Simulation summary

crystal & symmetry & system & method & remark & result \\
\hline
enargite-type Cu3SbS4 & - & - & r2SCAN meta-GGA & - & electronic density of states at the Fermi level N(EF) 0.034 per eV per atom \\
orthorhombic CaAg7Al5 & Imm2 & - & r2SCAN meta-GGA & - & principal EFG component Vzz at the Ca site 0.49 ×10²¹ V/m²; quadrupole asymmetry parameter for calcium 0.02; Ca quadrupolar coupling magnitude 0.479 MHz; Ca NQR frequency ν_NQR (highest line) 0.103 MHz \\
orthorhombic YMo4N5 & Pbcm & - & r2SCAN meta-GGA & - & volume 12.9 Å³ per atom \\
hexagonal CaIn2P2 & P6_3/mmc & (10-10) slab, In (out of InP) termination above P (out of InP) and Ca & r2SCAN meta-GGA & - & E_surf 0.76 J/m^2 \\
orthorhombic Cu2Au8Zn3 & Cmmm & - & r2SCAN meta-GGA & - & color coordinate L* 90; a* 1; CIELAB b* (+ yellow, − blue) 7; CIE 1976 a,b chroma 7 \\
SrGaAl & P-6m2 & - & r2SCAN meta-GGA & - & electronic density of states at the Fermi level N(EF) 0.43 per eV per atom \\
hexagonal TaIrAl & P-62m & - & r2SCAN meta-GGA & - & ρ(300 K) 73.1 uOhm cm \\
orthorhombic Tb3ReB7 & Cmcm & - & r2SCAN meta-GGA & - & electronic density of states at the Fermi level N(EF) 0.32 per eV per atom \\
cubic HfRu(100) grown on orthorhombic AuSn4(010) & - & - & r2SCAN+rVV10 & - & ideal work of separation 3.07 J/m^2; shortest interatomic distance across the interface 2.72 Å; work function of HfRu minus that of AuSn4 -0.287 eV \\
monoclinic LiLaO2 & P2_1/c & valence-band holes & HSE06+SOC & - & maximum power factor per unit relaxation time (PF/τ) at 300 K 9.7 ×10¹⁰ W/(m K² s); maximum power factor per unit relaxation time (PF/τ) at 600 K 23 ×10¹⁰ W/(m K² s); maximum power factor per unit relaxation time (PF/τ) at 900 K 30 ×10¹⁰ W/(m K² s) \\
vertical SnSb2Te4/InSe heterostructure of monolayers & - & - & HSE06 with r2SCAN's spin-orbit shift & - & calculated energy gap of InSe 2.388 eV; calculated energy gap of SnSb2Te4 0.585 eV \\
monoclinic Ag3NpCl7 & Cm & - & r2SCAN+rVV10 shifted to the HSE06 gap & - & static refractive index n(0) 1.93; electronic contribution to the dielectric constant 3.72; n(589 nm) 2.04; long-wavelength refractive-index anisotropy 0.036; refractive-index anisotropy at 589 nm 0.060; lowest photon energy with direct absorption coefficient α_dir ≥ 1 μm⁻¹ 2.35 eV \\
tetragonal SrPdP & I4_1md & - & GGA-PBEsol & without LO-TO splitting & highest-frequency Γ mode without LO–TO splitting 314 cm⁻¹ \\
orthorhombic LuInS3 & Cmc2_1 & - & r2SCAN+D3(BJ) & - & CBM effective mass 0.42 m_0 \\
In3Ga3NSb5 & Pmm2 & - & r2SCAN meta-GGA & - & volume 24.4 Å³ per atom \\
orthorhombic RbZnAuS2 & Cmme & - & Boltzmann equation in r2SCAN & - & fraction of the phonon thermal conductivity carried by interband tunneling at 300 K (r2SCAN BTE) 11.37 %; κL,max/κL,min (r2SCAN, 300 K) 2.82; r2SCAN phonon thermal conductivity κph in the direction of poorest heat conduction at 300 K 0.43 W/(m·K); mode-averaged phonon linewidth normalized by frequency at 300 K with the r2SCAN meta-GGA 3.6 %; κl,avg (300 K, phonon BTE, r2SCAN) 0.92 W/(m·K) \\